{"compound": "HfZnCu2S4", "space_group": "I-4", "method": "r2SCAN-L", "electron band mass [m_e]": 0.61}
{"compound": "C18H24O2", "space_group": "P-1", "method": "r2SCAN+rVV10", "electron band mass [m_e]": 3.10}
{"compound": "WGaLaO6", "space_group": "P312", "method": "r²SCAN", "electron band mass [m_e]": 0.91}
{"compound": "Al2In2STe3", "space_group": "P3m1", "system": "+2% equibiaxial strain in (0001)", "method": "N12", "electron band mass [m_e]": 0.16}